- InZn3Pd6 (space group P21/m): r2SCAN meta-GGA ⟨q_Bader⟩(Pd) -0.37 e, ⟨q_Bader⟩(Zn) 0.50 e, ⟨q_Bader⟩(In) 0.73 e
- In4Pd2Sc3 (space group P-6): r2SCAN meta-GGA density of states within about 0.2 eV of the Fermi energy 0.325 states/eV per atom, Voigt–Reuss–Hill shear modulus 50.40 GPa, polycrystalline Young's modulus (Hill) 128.0 GPa, elastic tensor component C11 163.3 GPa, elastic tensor component C12 60.55 GPa, elastic tensor component C13 69.81 GPa
- P4/nmm ZrSiS(001) on P-4m2 InGaP2(001) [zincblende (100)]: r2SCAN+rVV10 shortest nearest-neighbor distance across the interface 2.67 Å, interface dipole potential -0.36 eV
- Cu2HgTiSe4 (space group I-42m): BLYP (remark: doubtful: it includes the strain energy of another functional's geometry) E_form -0.5 eV/atom